DFT results

formula & symmetry & system & method & remark & result \\
\hline
AlInO2 & #166 & for T = 300 K & r2SCAN & These force constants put the top of the spectrum at 704 cm⁻¹, where frozen waves give 798, so the fit is doubtful; metallic, and in good metals electrons carry most of the heat; the lattice part leaves out scattering by electrons, so may be too high & phononic part of the thermal conductivity 36 W/m·K; isotopically pure κ_ph 36 W/m·K; phonon thermal conductivity for a grain size of 100 nm 20 W/m·K; thermal diffusivity of the lattice 14 mm²/s; isochoric volumetric heat capacity 2.65 MJ/(m³ K); heat-capacity-weighted anharmonic linewidth (% of frequency) 0.98 \\
ZrCaN2 & #166 & for T = 600 K & r2SCAN & - & lattice thermal conductivity κ_L in the a direction 6.9 W/m·K; lattice thermal conductivity κ_l in the b direction 6.9 W/m·K; κ_L,c 4.1 W/m·K \\
CsFe3Se2O6F6 & #164 & for T = 300 K & r2SCAN+U & - & lattice thermal conductivity κ_L in the a direction 3.0 W/m·K; lattice thermal conductivity κ_l in the b direction 3.0 W/m·K; κ_L,c 0.51 W/m·K \\
ZnBeTe2 & Cm & at 600 K & r2SCAN+rVV10 & - & phononic part of the thermal conductivity 6.9 W/m·K; isotopically pure κ_ph 7.1 W/m·K; phonon thermal conductivity for a grain size of 100 nm 3.8 W/m·K; thermal diffusivity of the lattice 4.3 mm²/s; isochoric volumetric heat capacity 1.60 MJ/(m³ K); heat-capacity-weighted anharmonic linewidth (% of frequency) 1.7 \\
Ba2SiSe2S2 & #11 & for T = 300 K & r2SCAN+rVV10 & - & phononic part of the thermal conductivity 0.51 W/m·K; isotopically pure κ_ph 0.51 W/m·K; phonon thermal conductivity for a grain size of 100 nm 0.46 W/m·K; thermal diffusivity of the lattice 0.37 mm²/s; isochoric volumetric heat capacity 1.36 MJ/(m³ K); heat-capacity-weighted anharmonic linewidth (% of frequency) 6.7 \\
CrCuSbO6 & #102 & for T = 300 K & r2SCAN+U & - & phononic part of the thermal conductivity 14 W/m·K; isotopically pure κ_ph 14 W/m·K; phonon thermal conductivity for a grain size of 100 nm 8.9 W/m·K; thermal diffusivity of the lattice 4.8 mm²/s; isochoric volumetric heat capacity 2.97 MJ/(m³ K); heat-capacity-weighted anharmonic linewidth (% of frequency) 1.3 \\
Ga2Sr3O6 & #139 & for T = 300 K & r2SCAN & - & lattice thermal conductivity κ_L in the a direction 6.2 W/m·K; lattice thermal conductivity κ_l in the b direction 6.2 W/m·K; κ_L,c 4.5 W/m·K \\
Y3BO3S3 & #2 & for T = 300 K & r2SCAN & - & phononic part of the thermal conductivity 3.2 W/m·K; isotopically pure κ_ph 3.2 W/m·K; phonon thermal conductivity for a grain size of 100 nm 2.3 W/m·K; thermal diffusivity of the lattice 1.6 mm²/s; isochoric volumetric heat capacity 1.98 MJ/(m³ K); heat-capacity-weighted anharmonic linewidth (% of frequency) 2.1 \\
AlMnSi & #62 & for T = 300 K & r2SCAN & - & phononic part of the thermal conductivity 23 W/m·K; isotopically pure κ_ph 23 W/m·K; phonon thermal conductivity for a grain size of 100 nm 16 W/m·K; thermal diffusivity of the lattice 7.9 mm²/s; isochoric volumetric heat capacity 2.87 MJ/(m³ K); heat-capacity-weighted anharmonic linewidth (% of frequency) 0.56 \\
ZrMg6S8 & #225 & for T = 600 K & r2SCAN & - & phononic part of the thermal conductivity 2.0 W/m·K; isotopically pure κ_ph 2.0 W/m·K; phonon thermal conductivity for a grain size of 100 nm 1.7 W/m·K; thermal diffusivity of the lattice 0.92 mm²/s; isochoric volumetric heat capacity 2.13 MJ/(m³ K); heat-capacity-weighted anharmonic linewidth (% of frequency) 5.8 \\
AgCd2AlO4 & I-42m & at 300 K & r2SCAN & - & phononic part of the thermal conductivity 1.2 W/m·K; isotopically pure κ_ph 1.2 W/m·K; phonon thermal conductivity for a grain size of 100 nm 1.1 W/m·K; thermal diffusivity of the lattice 0.50 mm²/s; isochoric volumetric heat capacity 2.31 MJ/(m³ K); heat-capacity-weighted anharmonic linewidth (% of frequency) 7.8 \\
Pr2ZrS5 & Pnma & at 600 K & r2SCAN & - & phononic part of the thermal conductivity 1.5 W/m·K; isotopically pure κ_ph 1.5 W/m·K; phonon thermal conductivity for a grain size of 100 nm 1.2 W/m·K; thermal diffusivity of the lattice 0.80 mm²/s; isochoric volumetric heat capacity 1.85 MJ/(m³ K); heat-capacity-weighted anharmonic linewidth (% of frequency) 3.8 \\